Compound & Space group & System & Functional & Remark & Result \\
\hline
MgCo$_{4}$O$_{8}$ & C2/m & - & r2SCAN+U & - & ΔE$_{hull}$ 97 meV atom⁻¹; D$_{calc}$ 4.91 g/cm3 \\
RbV$_{2}$Br$_{6}$ & C2/m & - & r2SCAN+U+rVV10 & - & unscreened plasma frequency 0.37 eV; root mean square (RMS) electron velocity on the Fermi surface 0.75 ×10⁵ m/s; interconnect figure of merit ρλ 310 ×10⁻¹⁶ Ω m²; min. plasma freq. 0.09 eV; highest plasma frequency ω$_{p}$ in any direction 0.53 eV; product of resistivity and electron mean free path along the most favourable axis 150 ×10⁻¹⁶ Ω m² \\
antifluorite dipotassium monosulfide & - & - & r2SCAN+rVV10 & - & ⟨q$_{Bader}$⟩(K) 0.78 e; ⟨q$_{Bader}$⟩(S) -1.55 e \\
K/H-terminated diamond(111) stack & - & - & r²SCAN & - & interfacial energy -0.84 J/m^2 \\
Pb3ZrTi2O9 & Cm & - & r²SCAN & - & largest longitudinal component of the piezoelectric stress tensor in any direction 7.57 C/m2; maximum longitudinal piezoelectric voltage coefficient 214 mV m/N; largest squared thickness coupling factor 49.1 %; maximum squared thickness-shear coupling factor 62.8 % \\
Ti$_{2}$Be$_{17}$ & R$\bar{3}$m & (12$\bar{3}$2) surface & r²SCAN & - & surface energy σ 2.75 J/m^2 \\
CaCu$_{2}$Al$_{3}$ & P6/mmm & - & r²SCAN & - & interband ε$_{2}$ averaged over 800–2500 nm 24 \\
P63/mmc AuSn(0001) on F-43m InAs(111)A & - & - & r2SCAN+rVV10 & - & d$_{min}$ (film–substrate) 2.55 Å \\
hexagonal Zr(10$\bar{1}$0)/cubic CdTe(110) stack & - & - & r2SCAN+rVV10 with HSE06 band edges & this method failed a lab check: a barrier's change between two metals on one substrate & E$_{c}$ − E$_{F}$ at the interface 0.00 eV; E$_{F}$ − E$_{v}$ at the interface 1.29 eV \\
Au$_{2}$AgNiIn$_{2}$ & C2 & +2% biaxial strain parallel to (010) & r²SCAN & - & average volume per atom 18.6 Å3/atom \\
SrSnSi$_{3}$O$_{9}$ & P$\bar{6}$c2 & at T = 300 K & r²SCAN & - & cubic-to-harmonic force ratio in percent at classical thermal displacements 13; percentage share of four-phonon interactions in the scattering of heat-conducting phonons 6; percentage of κ$_{lat}$ carried by phonon coherences 11 \\
Rh$_{2}$TaIn & Pmmm & - & r²SCAN & - & formation energy per atom -0.52 eV per atom \\